Calculated properties

Compound; Space group; Functional; Formation enthalpy [eV per atom]; experimental value
tetragonal EuMg₆In₂; #123; PBEsol; -0.16; -
NaO2; Pbca; r2SCAN; -0.85; NaO2 (Fm-3m): formation enthalpy -61.9 kcal/mol (single crystal, 298 K)